Calculated properties

formula  symmetry  method  result
Sc5CuTe8  F-43m, No. 216  r2SCAN+rVV10  mean Bader charge (Cu) 0.30 e; mean Bader charge (Sc) 1.69 e; mean Bader charge (Te) -1.10 e
PtRb2Po2  Immm, No. 71  r2SCAN+rVV10  mean Bader charge (Rb) 0.76 e; mean Bader charge (Pt) -0.63 e; mean Bader charge (Po) -0.44 e
SrMg6Zn3  P21/m  r²SCAN  mean Bader charge (Sr) 1.31 e; mean Bader charge (Mg) 1.14 e; mean Bader charge (Zn) -2.72 e
C10H8N12O2Zn2  C2/c, No. 15  r2SCAN+rVV10  mean Bader charge (Zn) 1.30 e; mean Bader charge (C) 0.60 e; mean Bader charge (O) -1.28 e; mean Bader charge (N) -0.69 e; mean Bader charge (H) 0.28 e